Calculated properties

DFT-r2SCAN predicts that a random alloy of Cu2Cd0.25Co0.75SnS4 [I-42m] has a ΔE_f of -0.5 eV atom⁻¹.

DFT-r2SCAN gives Y4ZrRh6Ge6 [Im-3m, #229] a ΔE_f of -1.0 eV atom⁻¹.

rMS-RPBEl gives KNa2P [Pmmn] a ΔE_f of -0.3 eV atom⁻¹.

DFT-r2SCAN predicts that Y4AuC2Bi [P-6m2, #187] has a ΔE_f of -0.7 eV atom⁻¹.

r2SCAN+rVV10 gives ScSe2 [C2/m, #12] a ΔE_f of -1.6 eV atom⁻¹.

DFT-HSE06 predicts that Pb4S2SeTe [C2/m, #12] (remark: doubtful: it includes the strain energy of another functional's geometry) has a ΔE_f of -0.5 eV atom⁻¹.

DFT-PBEsol predicts that Sc4In2N [I4/mmm, #139] has a ΔE_f of -0.9 eV atom⁻¹.

DFT-r2SCAN predicts that LiSO3F [C2/m] (remark: doubtful: it includes the strain energy of another functional's geometry) has a ΔE_f of -2.0 eV atom⁻¹.

DFT-r2SCAN gives TiP [Fm-3m, #225] a ΔE_f of -1.2 eV atom⁻¹. In the lab, TiP (hexagonal, P63/mmc) shows a formation enthalpy of -283 kJ/mol (298 K).

PET-OMAD-S (machine-learned potential) gives GeSn3TeSe3 [Immm] a ΔE_f of -0.3 eV atom⁻¹.

DFT-r2SCAN gives Ta3MoNi2B4 [Amm2, #38] a ΔE_f of -0.6 eV atom⁻¹.

r2SCANh gives MgZn4O5 [Cmc2_1, #36] a ΔE_f of -1.9 eV atom⁻¹.